DFT results

formula & symmetry & case & method & remark & result \\
\hline
Ca$_{2}$NpMoO$_{6}$ & P2$_{1}$/c & - & r²SCAN+U & - & n(Np 6d) per atom summed over filled states 1.7; centre of gravity of the occupied Np 6d states with respect to the top of the valence band -4.70 eV; n(Np 5f) per atom summed over filled states 3.7; centre of gravity of the occupied Np 5f states with respect to the top of the valence band -2.03 eV; n(Mo 4d) per atom summed over filled states 4.0; centre of gravity of the occupied Mo 4d states with respect to the top of the valence band -3.04 eV \\
Zr$_{5}$AlSn$_{3}$ & P6$_{3}$/mcm & - & r2SCAN & - & theoretical density 7.19 g/cm³; energy relative to competing phases -23 meV/atom; cohesive energy (E$_{coh}$) 5.30 eV/atom; DOS at the Fermi level 0.64 per eV per atom \\
Ag$_{2}$CuF$_{4}$ & Cmmm & - & r²SCAN+U & - & formation enthalpy -1.44 eV/atom \\
CdScAsS & R3m & - & r²SCAN+D3(BJ) & - & direction-averaged optical dielectric constant 6.735; mean long-wavelength refractive index 2.595 \\
BaMg$_{5}$Bi$_{4}$ & P-3m1 & point defect H$_{i}$, in the growth that favours it most & r²SCAN+rVV10 with HSE06 band edges & - & formation energy (charge +1, Fermi level at VBM) 1.36 eV; formation energy (charge -1, Fermi level at VBM) 2.13 eV \\
Au$_{2}$AgIn$_{2}$Sn & P-4m2 & - & PBEsol & without LO-TO splitting & highest optical phonon frequency at Γ 152 cm⁻¹ \\
Sc7Rh2Se2 & Imm2 & (010) surface, 7.0 Å film & PBEsol & - & work function φ 3.96 eV \\
Y2MgIrO6 & R3 & - & r2SCAN & - & Curie–Weiss temperature -16 K \\
HfCoNiSi3 & R3m & at 4 GPa & PBEsol & - & D(E) averaged from about 0.2 eV below to about 0.2 eV above E$_{F}$ 0.349 states/eV per atom \\
TiTeSe$_{4}$ & C2/m & - & r²SCAN+rVV10 & - & formation energy relative to the convex hull 32 meV/atom; cohesive energy (E$_{coh}$) 3.66 eV/atom; theoretical density 5.31 g/cm³; formation energy per atom including spin-orbit coupling -0.620 eV/atom \\
Na$_{2}$HgIn$_{2}$I$_{6}$ & P-1 & - & r²SCAN+rVV10 & - & distance between the nearest mercury and indium atoms 2.68 angstrom; distance between the nearest indium and iodine atoms 2.81 angstrom; distance between the nearest sodium and iodine atoms 3.17 angstrom \\
CuNiCr$_{4}$Se$_{8}$ & F-43m & neutral point defect Vac$_{Se}$, site 16e at 0.87 0.87 0.87, Se-rich & r2SCAN & - & defect formation energy (no ionic relaxation) 2.66 eV; change in net magnetic moment 1.1 μB \\
Tl$_{2}$InI$_{3}$ & Immm & - & r²SCAN+rVV10 & - & Tl-site V$_{zz}$ -0.136 ×10²¹ V/m²; asymmetry parameter η of the Tl EFG tensor 0.65; In-site V$_{zz}$ 0.138 ×10²¹ V/m²; asymmetry parameter η of the In EFG tensor 0.75; absolute value of eQV_zz/h at the indium nucleus 2.57 MHz; frequency of the uppermost In NQR line 0.408 MHz \\
Pu2Ni4GaSi3 & P-4m2 & - & r2SCAN & - & formation enthalpy -0.68 eV/atom \\
Cs$_{4}$KH$_{3}$F$_{2}$ & Immm & - & HSE06 & - & calculated band gap 3.83 eV \\
ScWN$_{3}$ & P2$_{1}$/m & point defect Sc$_{W}$ & r²SCAN with HSE06 band edges & further charges may be stable & number of singly occupied orbitals in the +3 charge state 0.00; number of singly occupied orbitals in the +2 charge state 1; number of singly occupied orbitals in the -3 charge state 0.00 \\
Cr$_2$MoV & F$\bar{4}$3m & - & r2SCAN & - & reflectance at 450 nm 60 %; reflectance at 550 nm 61 %; reflectance at 633 nm 59 %; reflectance at 650 nm 58 % \\
LaBiO$_{2}$Cl$_{2}$ & P4mm & - & r2SCAN & - & formation energy relative to the convex hull 30 meV/atom; cohesive energy (E$_{coh}$) 4.87 eV/atom; theoretical density 6.49 g/cm³; formation energy per atom including spin-orbit coupling -2.375 eV/atom \\
CuAuGa$_{2}$S$_{4}$ & I-4 & - & r²SCAN+SOC & The undoped crystal's own electrons and holes change the coefficient by 10 μV/K or more up to 10¹⁹ per cm³ at 900 K, and the second set's often at heavier doping and lower temperature too. Those values hang on the gap, and on giving electrons and holes the same relaxation time. r2SCAN usually makes a gap too narrow. HSE06 gives these bands a gap of 1.59 eV & electrical conductivity per relaxation time σ/τ of the undoped material at 600 K 0.0028 ×10¹⁸ per Ω m s; electrical conductivity per relaxation time σ/τ of the undoped material at 900 K 0.067 ×10¹⁸ per Ω m s \\
K$_{2}$NaInAs$_{2}$ & C2/c & - & HSE06 & - & calculated widest gap in the density of states around E$_{F}$ 1.357 eV; calculated E$_{gap}$ (HOMO-LUMO) 1.357 eV \\
ZrGeO4 & C2/c & Ru substituting for Zr, 1 in 4 & PBEsol & doubtful: it relaxed to a cell whose proportions differ from the given one's by over 8% & calculated widest gap in the density of states around E$_{F}$ 0.851 eV; calculated E$_{gap}$ (HOMO-LUMO) 0.000 eV \\
Y$_{8}$GeSe$_{3}$S$_{4}$ & R-3m & - & r2SCAN & - & perceptual lightness L* 60; CIELAB red-green coordinate a* 3; CIELAB yellow-blue coordinate b* 10; chroma (C*$_{ab}$) 11 \\
Sr3Al2Sn2 & Immm & electrons & HSE06+SOC & - & Seebeck coefficient (1e+18 cm⁻³ doping, 300 K) -2 uV/K; Seebeck coefficient (1e+19 cm⁻³ doping, 300 K) -2 uV/K; Seebeck coefficient (1e+20 cm⁻³ doping, 300 K) -1 uV/K; Seebeck coefficient (1e+21 cm⁻³ doping, 300 K) 0 uV/K \\
ThNiSn & Pnma & - & r2SCAN & - & calculated band gap 0.00 eV \\